Computed values

1. orthorhombic Li2PdO2(001)/monoclinic ZrO2(11-1) stack: r2SCAN+rVV10 with HSE06 band edges VBM of the film relative to the substrate 1.28 eV, CBM of the film relative to the substrate -0.672 eV
2. Pt3RhBa2Sb4 (No. 115): r²SCAN unscreened free-electron (Drude) plasma energy 4.06 eV, minimum unscreened plasma energy over polarizations 1.96 eV, energy of the lowest-lying plasmon 12.47 eV, plasmonic figure of merit −ε′/ε″ at 633 nm 0.12, fraction of incident sunlight absorbed by an opaque specimen 46 %, VLT (10 nm film) 38 %
3. Ni3CoSi8 (No. 65), +2.25% biaxial strain in the (010) plane: GFN1-xTB (tight binding) volume 14.7 A^3/atom
4. Ba4P2Se (No. 141): r2SCAN+rVV10 shifted to the HSE06 gap no(589 nm) 3.11, refractive index at 589 nm for light polarized along c 3.56